Calculated properties

Task: estimate the r²SCAN result for K3NbO2S2 in Fmm2, no. 42.
Answer: volume of the unit cell 862.8 Å³ and number of formula units Z 4

Q: What does r2SCAN+D3(BJ)-ATM give for LaScTiIr2 in I-4m2, no. 119?
A: The volume of the unit cell is 207.8 Å³, the number of atoms in the cell is 10 and the volume per atom is 20.78 Å³.

Task: estimate the SevenNet-0 (machine-learned potential) result for B3Al5N8 in Pm, no. 6.
Answer: volume of the unit cell (16 atoms) 141.0 Å³

Task: estimate the r²SCAN result for CdAgZn in P-6m2, no. 187.
Answer: volume of the unit cell (3 atoms) 52.25 Å³ and volume per atom 17.42 Å³

Q: What does r2SCAN+rVV10 give for Na2CuP in P6_3/mmc, no. 194?
A: The volume of the unit cell (Z = 2) is 142.6 Å³.

Task: estimate the HSE12 result for Co2Pt3Ni4 in C2/m, no. 12.
Answer: volume of the unit cell (18 atoms) 241.6 Å³

Q: What does r²SCAN give for Sc5YN6 in P4/mmm, no. 123?
A: The volume of the unit cell is 144.8 Å³ and the number of formula units Z is 1.

Q: What does MACE-MPA-0 (machine-learned potential) give for InGa2AlN2P2 in P1, no. 1?
A: The volume of the unit cell is 265.5 Å³ and the number of atoms in the cell is 16.

Task: estimate the WC result for SrAuO2 in C2/m, no. 12.
Answer: volume of the unit cell (16 atoms) 248.9 Å³ and volume per atom 15.56 Å³

Task: estimate the PBE result for TaCu5 in R-3c.
Answer: volume of the unit cell (hexagonal axes, Z = 6) 468.9 Å³ and volume per atom 13.02 Å³

Q: What does PET-OMat-S (machine-learned potential) give for Ir4Pt2Al3Co3 in I4/mmm?
A: The volume of the unit cell (24 atoms) is 324.7 Å³.

Task: estimate the SevenNet-l3i5 (machine-learned potential) result for HfZrTi2O8 in I-4.
Answer: volume of the unit cell 262.5 Å³ and number of atoms in the cell 24

Task: estimate the PBEsol result for Mg2CdHgZnS5 in Cm, no. 8.
Answer: volume of the unit cell 454.8 Å³ and number of formula units Z 2

Task: estimate the MACE-MPA-0 (machine-learned potential) result for MgPbHfTiO6 in R3m, no. 160.
Answer: volume of the unit cell (hexagonal axes, 30 atoms) 400.8 Å³ and volume per atom 13.36 Å³

Task: estimate the CHGNet 0.3.0 (machine-learned potential) result for K2Ni3S4 in Fddd, no. 70.
Answer: volume of the unit cell (Z = 8) 1532 Å³

Task: estimate the r²SCAN result for HgMnTeO6 in P312.
Answer: volume of the unit cell 110.7 Å³, number of atoms in the cell 9 and volume per atom 12.30 Å³